Simulation summary

Calculations on WMo3Se4S4 (P3m1) with r²SCAN+rVV10 yield a G-modulus of 38.1 GPa, a Young's modulus (Y) of 92.8 GPa, a lateral contraction ratio ν of 0.22, a density of 6.56 g/cm3, a modulus of hydrostatic compression of 39.8 GPa and a universal anisotropy index (5G_V/G$_R$ + K$_V$/K$_R$ − 6) of 4.9.

With r²SCAN, we obtain for La2ZnGa4Al3 (P-4m2) a formation energy per atom of -0.53 eV/atom.

With HSE06, we obtain for F on N's site in amorphous Si3N4 (mean over sites) (remark: this method failed its lab check in oxides; a learned potential made the glass) a (2+/0) charge transition level above the VBM of 1.10 eV and a (2+/0) charge transition level below the CBM of 3.11 eV.

With r²SCAN, we obtain for L21 MnCo$_2$Sb (pressurized to 3 GPa) an electronic DOS in a window of about ±0.2 eV centered on the Fermi energy of 0.191 states/eV per atom, a mean Fermi velocity ⟨v$_F$⟩ of 8.346 10⁵ m/s, a spin polarization ratio near the Fermi energy of 99.93 % and a maximum site-projected spin moment of 3.649 μ_B.